Calculated properties

MgAgAs-type TiPtGe by r²SCAN (remark: without LO-TO splitting) -> ω_max(Γ) 248 1/cm
Ir3Cu4Al3 (P2/m) by PBEsol (remark: without LO-TO splitting) -> ω_max(Γ) 372 1/cm
orthorhombic CsAgCl2 by r2SCAN+rVV10 (remark: without LO-TO splitting) -> ω_max(Γ) 220 1/cm
μ-Ta6Ni7 by MACE-MPA-0 (machine-learned potential) (remark: without LO-TO splitting) -> ω_max(Γ) 314 1/cm
MnS3O9 (Cc) by r2SCAN+U (remark: without LO-TO splitting) -> ω_max(Γ) 1355 1/cm
lanthanum heptatantalate (P-6c2) by r2SCANh (remark: without LO-TO splitting) -> ω_max(Γ) 1008 1/cm
In3Sn2 (P-3m1) by r²SCAN (remark: without LO-TO splitting) -> ω_max(Γ) 122 1/cm
BaCu2SnS4 (P3121) by r²SCAN (remark: without LO-TO splitting) -> ω_max(Γ) 358 1/cm
weberite-type La3NbO7 (Pnma) by r²SCAN (remark: without LO-TO splitting) -> ω_max(Γ) 821 1/cm
Pd2NiAu (P4/mmm) by PBEsol (remark: without LO-TO splitting) -> ω_max(Γ) 241 1/cm
KLiWO4 (I-4) by PET-OMat-S (machine-learned potential) (remark: without LO-TO splitting) -> ω_max(Γ) 894 1/cm
Rb4BeAs2 (R-3m), at the lattice parameters of Cs4BeAs2 by r²SCAN (remark: without LO-TO splitting) -> ω_max(Γ) 741 1/cm